First-principles data

Compound & Space group & Functional & Remark & d ln M/d ln V & Bulk modulus (K) [GPa] \\
\hline
Er-Pt compound Er$_{3}$Pt & Pnma & r2SCAN & 4f moments left out & 1.96 & 60.9 \\